DFT results

| crystal | space group | functional | remark | result |
|---|---|---|---|---|
| LaMnSbO6 | P312 | r²SCAN | - | largest atomic magnetic moment 2.52 μB; spontaneous magnetization 0.00 T; magnetic energy difference ΔE = E_other − E_FM (lowest-energy other order) -3 meV per magnetic atom |
| FePaSc2 | Pnma | r²SCAN | the magnetic order is undecided | largest atomic magnetic moment 0.18 μB; spontaneous magnetization 0.11 T; Fermi-level spin polarization magnitude 27 %; magnetic energy difference ΔE = E_other − E_FM (lowest-energy other order) 2 meV per magnetic atom |